Computed values

MgMnPt4Al2 (space group R-3m)
functional: r²SCAN
real part of the dielectric function at 633 nm: -7.9
optical dielectric constant (imaginary part, 633 nm): 9.5

Ca2RuIr3Si4 (space group P-4m2)
functional: r²SCAN
real part of the dielectric function at 633 nm: -1.9
optical dielectric constant (imaginary part, 633 nm): 19

BaPdAuGaSn (space group P4/nmm)
functional: r²SCAN
real part of the dielectric function at 633 nm: -9.4
optical dielectric constant (imaginary part, 633 nm): 15

Co3FeN4 (space group I-42m)
functional: r²SCAN
real part of the dielectric function at 633 nm: -12
optical dielectric constant (imaginary part, 633 nm): 26

La2Ni3AgAs4 (space group P-4m2)
functional: r²SCAN
real part of the dielectric function at 633 nm: 5.4
optical dielectric constant (imaginary part, 633 nm): 16

CaPt5Sn2 (space group Immm)
functional: r²SCAN
real part of the dielectric function at 633 nm: -4.9
optical dielectric constant (imaginary part, 633 nm): 26

SrNiGe2 (space group R-3m)
functional: r²SCAN
real part of the dielectric function at 633 nm: 0.00
optical dielectric constant (imaginary part, 633 nm): 12

Y4Te3Se (space group R-3m)
functional: r2SCAN+rVV10
real part of the dielectric function at 633 nm: -3.0
optical dielectric constant (imaginary part, 633 nm): 3.4